r²SCAN+rVV10 gives CsRb2TlAt4 in Pmm2 a cell volume V of 380.4 Å³, a number of formula units Z of 1 and a volume per atom of 47.55 Å³.
DFT (PBEsol) gives In2Al2PSb3 in P-4m2 a cell volume V (8 atoms) of 236.1 Å³ and a volume per atom of 29.52 Å³.
DFT (PBE) predicts that CuSiP2 in I-42d has a volume of the unit cell of 292.0 Å³ and a number of atoms in the cell of 16.
PET-OMAD-S (machine-learned potential) gives Lu2AsTe in P-3m1 a unit cell volume (Z = 4) of 399.8 Å³.
r2SCAN meta-GGA gives CaBeSiO4 in P1 a cell volume V of 308.0 Å³ and a number of formula units Z of 4.
r²SCAN+rVV10 predicts that La3ZrSb5 in P63/mcm has a cell volume V (Z = 2) of 512.1 Å³.
PET-OMat (a learned potential that was trained on PBE), at its own relaxed structure and not DFT's predicts that dicesium carbonate in P21/c has a volume of the unit cell of 544.8 Å³ and a number of formula units Z of 4.
r2SCAN meta-GGA predicts that Na2AuGa in P63/mmc has a cell volume (Z = 2) of 175.6 Å³.
PET-OMat-S (machine-learned potential) gives Ba2CdAsP in Ima2 a unit cell volume of 650.5 Å³ and a number of formula units Z of 4.
DFT (PBEsol) gives LaLu3S4F4 in Imm2 a volume of the unit cell of 395.1 Å³ and a number of formula units Z of 2.
SCAN gives Ba2LaTaO6 in R-3 a conventional cell volume (hexagonal axes, 30 atoms) of 482.3 Å³ and a volume per atom of 16.08 Å³.
PET-OMAD-S (machine-learned potential) predicts that RuSi in R-3m has a unit cell volume (hexagonal axes) of 73.83 Å³ and a number of atoms in the cell of 6.
DFT (PBEsol) gives zinc fluorotitanate in C2/m a conventional cell volume of 225.0 Å³ and a number of formula units Z of 2.
DFT (PBEsol) predicts that ZrCrCN in P3m1 has a unit cell volume of 42.59 Å³, a number of formula units Z of 1 and a volume per atom of 10.65 Å³.
optB86b-vdW gives AlSiTe in R-3m a cell volume V (hexagonal axes) of 489.6 Å³ and a number of formula units Z of 6.
DFT (PBEsol) gives KLaHfTiO6 in F-43m a volume of the unit cell of 505.7 Å³ and a number of formula units Z of 4.